Computed values

Formula & Space group & System & Theory & Remark & Result \\
\hline
rock-salt CaSe & - & Na substituting for Ca ($\mathrm{Na_{Ca}}$), in the growth limit that most favours this defect & r2SCAN+rVV10 with HSE06 band edges & further charges may be stable & defect formation energy at mid-gap -0.35 eV \\
Rb$_2$Se$_2$ & P-62m, no. 189 & - & r2SCAN+rVV10 & - & u$_{rms}$,∥c(Rb, 298 K) 0.180 Å; √⟨u_⊥c²⟩ of Rb at 298 K 0.158 Å; u$_{rms}$,∥c(Se, 298 K) 0.152 Å; √⟨u_⊥c²⟩ of Se at 298 K 0.168 Å \\